First-principles data

formula  symmetry  functional  result
orthorhombic NiPtW2  Pmmm, no. 47  PBEsol  volume of the conventional unit cell (Z = 1) 56.54 Å³
MgPd2Tl2Pb  R3m  r²SCAN  volume of the conventional unit cell (hexagonal axes) 421.2 Å³; number of atoms in the cell 18